Calculated properties

| Compound | Symmetry | Functional | Result |
|---|---|---|---|
| SnSi5 | C2/m | GFN1-xTB (tight binding) | unit cell volume (Z = 4) 560.7 Å³ |
| nickel digermanide | Cmce | GGA-PBEsol | unit cell volume 351.8 Å³; number of formula units Z 8; volume per atom 14.66 Å³ |
| Au2Na3O4F | C2/m | r²SCAN | volume of the unit cell (Z = 2) 260.2 Å³ |
| Hf3Si3As2Te | C2/m | r²SCAN | conventional cell volume 667.8 Å³; number of formula units Z 4 |